Computed values

- HfZrMn2Rh2Ge2 in P-4m2: SOGGA11 (remark: doubtful: it includes the strain energy of another functional's geometry) ΔE_mix vs. F-43m ZrMnRhGe and F-43m HfMnRhGe -0.667 meV atom⁻¹